Calculated properties

r2SCAN+U run on rhombohedral CuLaO₃ (R3̄c, rhombohedral) finished: volume of the unit cell (hexagonal axes, Z = 6) = 346.2 Å³, volume per atom = 11.54 Å³
r2SCANh run on tetragonal AgCuSnTe₄Zn (I4̄, tetragonal) finished: cell volume V (16 atoms) = 484.0 Å³, volume per atom = 30.25 Å³